{"compound": "C5H8N2S", "space_group": "Cmcm", "method": "r2SCAN+rVV10", "quadrupole coupling size (S) [MHz]": 36.7, "highest NQR line (S) [MHz]": 18.9}
{"compound": "Co₂CuCaF₈", "space_group": "#65", "method": "r2SCAN+U", "quadrupole coupling size (Cu) [MHz]": 145, "highest NQR line (Cu) [MHz]": 72.6, "field gradient Vzz (Co) [×10²¹ V/m²]": -9.72, "field gradient's asymmetry (Co)": 0.31, "quadrupole coupling size (Co) [MHz]": 98.7, "highest NQR line (Co) [MHz]": 20.9}